Q: What does DFT-HSE06 give for a (100)-oriented surface of MnOF2 (P21/c) (terminated by a half-occupied layer of O, with a half-occupied layer of O and F beneath, from the bulk band edges)?
A: The surface ionization energy is 6.74 eV.

Q: What does DFT-r2SCAN give for the (110) surface of WCu4Al3 (P4/mmm) (9.7 Å film)?
A: The calculated band gap is 0.00 eV.

Q: What does DFT-HSE06 give for PbZrF6 (Fm-3m)?
A: The volume is 22.5 Å³/atom.

Q: What does DFT-PBEsol give for Hf2Au3 (P4/nmm) (on the lattice of Ti2Au3) (remark: without LO-TO splitting)?
A: The highest zone-center phonon is 199 cm-1.

Task: estimate the r2SCAN + spin-orbit coupling result for NbSb2 (C2/m) (remark: The undoped crystal's own electrons and holes change the coefficient by 10 μV/K or more up to 10²⁰ per cm³ at 300 K, up to 10²¹ at 600 K and up to 10²¹ at 900 K, and the second set's often at heavier doping and lower temperature too. Those values, of which some even have their sign reversed, hang on the overlap, and on giving electrons and holes the same relaxation time. HSE06 gives these bands no gap).
Answer: undoped conductivity over relaxation time (300 K) 26 ×10¹⁸ per Ω m s, undoped conductivity over relaxation time (600 K) 32 ×10¹⁸ per Ω m s and undoped conductivity over relaxation time (900 K) 39 ×10¹⁸ per Ω m s

Q: What does DFT-HSE06 give for InAl4AsSb4 (Imm2)?
A: The formation energy is -0.32 eV/atom.

Q: What does DFT-r2SCAN give for CaPdAuSi2 (I-4m2)?
A: The states at Fermi level with spin-orbit coupling is 0.39 per eV per atom.

Q: What does DFT-r2SCAN give for a Zn–vacancy defect pair (Zn_Ga–V_As) in zinc blende GaAs (F-43m)?
A: The transition level above valence band (+2/0) is 0.07 eV.

Q: What does DFT-PBEsol give for Ti2P (P-62m)?
A: The resistivity at 300 K is 155.5 μΩ cm.

Q: What does PBEsol+DMFT give for FeGeO3 (Pmma)?
A: The largest lasting moment of a d shell in the paramagnet is 3.848 μB and the largest instantaneous moment of a d shell is 3.870 μB.

Q: What does DFT-r2SCAN give for ZrCu2Al5 (I4/mmm)?
A: The work of adhesion to Al(111) by r2SCAN is 1.85 J/m², the energy of the interface with Al(111) by r2SCAN is 0.25 J/m² and the wetting ratio with Al(111) by r2SCAN is 0.983.

Task: estimate the DFT-r2SCAN result for Ni2Mn3O8 (P-1).
Answer: volume 9.5 Å³/atom

Task: estimate the DFT-r2SCAN result for Rb2ZnGe2O6 (C2221).
Answer: energy above hull 0.0 meV/atom, cohesive energy 4.43 eV/atom and density 4.44 g/cm³

Task: estimate the r2SCAN+U with the gap of HSE06, with independent particles result for WMoO6 (R3).
Answer: film's extinction coefficient k at 248 nm 1.60 and film's refractive index n at 248 nm 3.30

Task: estimate the r2SCAN+U+rVV10 result for CoAuF6 (P-1).
Answer: elastic constant (C44) 21.4 GPa, elastic constant (C55) 36.0 GPa, elastic constant (C66) 18.7 GPa, elastic constant (C14) -15.2 GPa, elastic constant (C15) 7.7 GPa and elastic constant (C16) 5.1 GPa

Task: estimate the HSE06+D3(BJ) result for Hg6Se5S (C2) (remark: doubtful: it includes the strain energy of another functional's geometry).
Answer: energy of mixing from HgSe and HgS in the P3221 structure 2.600 meV/atom